Simulation summary

We ran PET-OMat-S (machine-learned potential) on FeCoGe4 (Cmmm, No. 65) and found that its unit cell volume is 204.2 Å³ and its number of formula units Z is 2.
When GeBPO5 (C2/c) is calculated with r²SCAN+rVV10, the cell volume is 750.7 Å³, the number of formula units Z is 8 and the volume per atom is 11.73 Å³.
When cubic CaTiO3 (Pm-3m) is calculated with BLYP, the unit cell volume is 60.20 Å³ and the number of formula units Z is 1.
We ran GFN1-xTB (tight binding) on Bi2Te3 (R-3m, No. 166) and found that its unit-cell volume (hexagonal axes) is 453.4 Å³ and its number of formula units Z is 3.